Calculated properties

Calculations on CoNb2O6 (P42/mnm) with PBEsol yield a unit cell volume (18 atoms) of 201.2 Å³. Calculations on Au (Im-3m) with optB88-vdW yield a cell volume V of 36.61 Å³, a number of atoms in the cell of 2 and a volume per atom of 18.30 Å³. With r2SCAN+rVV10, we obtain for MnNiPbBi (P3m1) a cell volume V of 83.60 Å³ and a number of formula units Z of 1. Calculations on CaMg<sub>3</sub>Zn<sub>3</sub> (#176) with r2SCAN yield a unit cell volume (14 atoms) of 286.9 Å³. Calculations on CrRuGa (P3m1) with MACE-MPA-0 (machine-learned potential) yield a volume of the unit cell (6 atoms) of 81.59 Å³ and a volume per atom of 13.60 Å³. Calculations on Ti8BC7 (Fm-3m) with r2SCAN yield a unit cell volume of 657.9 Å³, a number of formula units Z of 4 and a volume per atom of 10.28 Å³. Calculations on full-Heusler FeCo<sub>2</sub>In with PET-OMat-S (machine-learned potential) yield a cell volume V of 213.0 Å³, a number of atoms in the cell of 16 and a volume per atom of 13.31 Å³. With PBEsol, we obtain for KIrTe<sub>2</sub> (#164) a volume of the conventional unit cell (Z = 1) of 110.5 Å³. With r2SCAN, we obtain for LiTaSe<sub>2</sub> (#160) a cell volume (hexagonal axes) of 216.7 Å³, a number of atoms in the cell of 12 and a volume per atom of 18.06 Å³. Calculations on AlGa<sub>3</sub>O<sub>6</sub> (#146) with PBEsol yield a conventional cell volume (hexagonal axes) of 282.9 Å³ and a number of atoms in the cell of 30. With MACE-MPA-0 (machine-learned potential), we obtain for monoclinic Ga2AlInP4 (Cm) a volume of the conventional unit cell of 357.4 Å³ and a number of formula units Z of 2. With r2SCAN+rVV10, we obtain for AlB2-type ScZn<sub>2</sub> a conventional cell volume of 50.67 Å³ and a number of formula units Z of 1. Calculations on Hf<sub>2</sub>Zr<sub>2</sub>S<sub>5</sub>Te<sub>3</sub> (#6) with r2SCAN+D3(BJ) yield a unit-cell volume of 313.5 Å³ and a number of formula units Z of 1. Calculations on TiFe<sub>2</sub>Cr (#123) with PBEsol yield a volume of the conventional unit cell of 46.57 Å³, a number of formula units Z of 1 and a volume per atom of 11.64 Å³. Calculations on PtZnAg<sub>7</sub> (#44) with PBEsol yield a volume of the unit cell of 289.5 Å³, a number of formula units Z of 2 and a volume per atom of 16.09 Å³. Calculations on CoNi<sub>5</sub>In<sub>2</sub> (#139) with AM05 yield a cell volume of 199.7 Å³ and a number of formula units Z of 2.